Calculated properties

Calculations on orthorhombic O4PRh (space group No. 74) with r2SCAN yield a mean on site force constant (Rh) of 525 N/m, a mean on site force constant (P) of 929 N/m and a mean on site force constant (O) of 364 N/m.
With r2SCAN, we obtain for phenakite-type BeN4P2 a mean on site force constant (Be) of 225 N/m, a mean on site force constant (P) of 785 N/m and a mean on site force constant (N) of 479 N/m.